* Ag2HfO3 [Cm]: DFT (r2SCAN) volume 15.0 Å³ per atom
* Fe5O8 [C2/m], at 600 K: r2SCAN+U cubic forces at classical thermal displacements percent of harmonic 23, four phonon percent of heat carrying phonons scattering 13, tunnelling percent of conductivity 22
* Ca4Ag3 [R-3m]: DFT (r2SCAN) nearest neighbours (Ca–Ag) 3.15 Å
* K2NaFeO3 [Cmme]: r2SCAN+U elastic constant (C44) 17.0 GPa, elastic constant (C55) 39.0 GPa, elastic constant (C66) 23.2 GPa
* Ba3AlS4Cl [Pnma]: r2SCAN+rVV10 shifted to the HSE06 gap refractive index at long wavelengths 2.09, electronic permittivity 4.38, refractive index at 589 nm 2.16, birefringence at long wavelengths 0.036, birefringence at 589 nm 0.040, Abbe number 23
* Ti2Nb4Mo8AlAg [C2/m]: PET-OMat-S (machine-learned potential) bulk modulus 184 GPa
* CaZn2Ga6 [P4/mmm]: DFT (r2SCAN) unscreened plasma energy of free electrons 7.28 eV, least unscreened plasma energy over polarisations 5.25 eV, lowest plasmon 13.30 eV, plasmonic quality −ε1/ε2 at 633 nm 0.83, sunlight absorbed by an opaque piece 20 %, daylight through a 10 nm film 10 %
* monoclinic Nd2Ti2O7 [P21]: PBEsol+DMFT at 600 K (remark: 4f levels left out) magnetic ions' share of the states at the poorer edge of the gap by DMFT, taken as 0 if there is no gap or a wide band sets it 0.00 %
* orthorhombic GeS [Pnma], at 300 K: r2SCAN+rVV10 lattice thermal conductivity (a) 1.9 W/(m K), lattice thermal conductivity (b) 11 W/(m K), lattice thermal conductivity (c) 4.2 W/(m K) [measured: thermal conductivity = 2 W/(m K) (single crystal, 298 K, approximate)]
* NaAlF4 [Cmcm]: DFT (r2SCAN) bulk over shear modulus 1.66, longitudinal sound speed 6.74 km/s, transverse sound speed 3.89 km/s, mean sound speed 4.32 km/s, Debye temperature 565 K, minimum lattice thermal conductivity 1.6 W/(m K)
* ZrVGa [I4/mmm]: DFT-PBEsol density of states within about 0.2 eV of the Fermi level 0.979 states/eV per atom, shear modulus (Hill average) 69.38 GPa, Young's modulus (Hill average) 179.4 GPa, elastic constant C11 187.4 GPa, elastic constant C12 145.2 GPa, elastic constant C13 92.42 GPa
* P63mc CdS(10-10) on R-3m CuInO2(01-12): r2SCAN+rVV10 with HSE06 band edges valence offset (film less substrate) -0.71 eV, conduction offset (film less substrate) -0.20 eV
* I-42d CuInSe2(110)/I-42d CuGaSe2(110): r2SCAN+rVV10 (remark: this method missed its lab check) conduction offset (film less substrate) -0.51 eV
* BaSb2F8 [C2/m], (11-1) facet, top layer F, then 2 F, from the bulk band edges: r2SCAN+rVV10 surface ionization energy 7.14 eV
* Mg2In2Te5 [P-3m1], (0001) surface: r2SCAN+rVV10 surface ionization energy 4.92 eV
* Zr3Pd4Bi4 [P-43m]: DFT (r2SCAN) bulk modulus 98 GPa
* W2SeTe3 [Pm], freestanding sheet, 2 layers: r2SCAN+D3(BJ) cleavage energy 0.41 J/m²
* Be5Te3Se2 [C2]: r2SCAN+rVV10 formation energy -0.63 eV per atom
* Cs4BiSbCl12 [I41/amd]: r2SCAN+rVV10 electrons per atom (filled shells, Cs 5p) 6.0, band centre from the valence band top (filled shells, Cs 5p) -7.00 eV, electrons per atom (filled shells, Bi 6s) 2.0, band centre from the valence band top (filled shells, Bi 6s) -8.90 eV, electrons per atom (filled shells, Bi 6p) 1.9, electrons per atom (filled shells, Sb 5s) 0.9
* AgSnSi2Te6 [C2/c]: r2SCAN+rVV10 electrons per atom (filled shells, Ag 4d) 9.9, band centre from the Fermi level (filled shells, Ag 4d) -4.09 eV, electrons per atom (filled shells, Sn 5s) 1.8, band centre from the Fermi level (filled shells, Sn 5s) -6.49 eV, electrons per atom (filled shells, Sn 5p) 2.0, electrons per atom (filled shells, Si 3p) 2.5
* Zr12PtIn3 [P4/mmm]: DFT (r2SCAN) states at Fermi level with spin-orbit coupling 0.96 per eV per atom
* C7H10N6O8S [P-1]: r2SCAN + SOC r2SCAN gap with the coupling 1.75 eV
* wurtzite BeSe [P63mc]: DFT (r2SCAN) powder d 2.35 pm/V, largest d with pump and harmonic polarised alike 5.53 pm/V, Miller ratio 0.025 pm/V
* SnGeSe4 [C2/c], sheet, 2 layers: MACE-MPA-0+D3(BJ) (machine-learned potential) cleavage energy 0.40 J/m²